GLLB-SC run on cubic MgRh₂O₄ (Fd3̄m), lattice parameters set to MgAl₂O₄ values finished: electron effective mass m* = 0.71 m_e
vdW-DF-cx run on rhombohedral ScInN₂ (R3̄m) finished: electron effective mass m* = 0.40 m_e
r2SCAN meta-GGA run on CuHgAlSe3 (Cm) finished: electron effective mass m* = 0.09 m_e
r2SCAN meta-GGA run on cubic KNa₃I₄ (Pm3̄m) finished: electron effective mass m* = 0.30 m_e
GGA-PBE run on 3C-silicon carbide, pressurized to 3 GPa finished: electron effective mass m* = 0.29 m_e [experimental value: SiC (zincblende, F-43m) at ambient pressure: electron mass = 0.31 m_e]
DFT-LDA run on AlBP2 (P3m1), -0.5% biaxial strain in the (11-20) plane (remark: doubtful: the gap is so narrow that the bands may be inverted) finished: electron effective mass m* = 0.28 m_e
GGA-PBEsol run on tetragonal Al₂PSb (P4̄m2), pressurized to 1 GPa (remark: doubtful) finished: electron effective mass m* = 0.26 m_e
GGA-PBE run on tetragonal MgCdTe₂ (P4̄m2) finished: electron effective mass m* = 0.12 m_e